{"compound": "orthorhombic AgAu5Ge2", "space_group": "Amm2", "method": "GGA-PBEsol", "cell volume [Å³]": 275.4, "number of formula units Z": 2}
{"compound": "orthorhombic MoW2O9", "space_group": "Cmmm", "method": "SevenNet-l3i5 (machine-learned potential)", "cell volume (Z = 2) [Å³]": 375.2}
{"compound": "trigonal Y3AgZn2", "space_group": "P-3m1", "method": "r2SCAN+SOC", "conventional cell volume (Z = 1) [Å³]": 138.5}
{"compound": "Mg6Cd2Ga", "space_group": "P-62m", "method": "r²SCAN", "unit cell volume (Z = 1) [Å³]": 188.0}
{"compound": "orthorhombic AgTlTe", "space_group": "Pnma", "method": "PET-MAD-S 1.6 (machine-learned potential)", "cell volume V (Z = 4) [Å³]": 342.4}
{"compound": "trigonal SrCa3Cu4", "space_group": "P3m1", "method": "r²SCAN", "cell volume [Å³]": 220.7, "number of formula units Z": 1, "volume per atom [Å³]": 27.58}
{"compound": "orthorhombic YLuSi2", "space_group": "Amm2", "method": "GGA-PBEsol", "cell volume (8 atoms) [Å³]": 161.8}
{"compound": "cubic PdSi64", "space_group": "P-43m", "method": "r²SCAN", "cell volume V (65 atoms) [Å³]": 1299}
{"compound": "trigonal Cr4FeAl2O", "space_group": "P-3m1", "method": "SevenNet-0 (machine-learned potential)", "remark": "doubtful: it relaxed to a cell whose proportions differ from the given one's by over 8%", "volume of the conventional unit cell [Å³]": 96.23, "number of formula units Z": 1}
{"compound": "hexagonal Sc2Al", "space_group": "P6_3/mmc", "method": "GGA-PBEsol", "volume of the conventional unit cell [Å³]": 124.0, "number of formula units Z": 2}
{"compound": "cubic InN", "method": "N12", "conventional cell volume (Z = 4) [Å³]": 123.3}
{"compound": "MoP", "space_group": "P63/mmc", "method": "GGA-PBEsol", "cell volume V [Å³]": 56.45, "number of formula units Z": 2}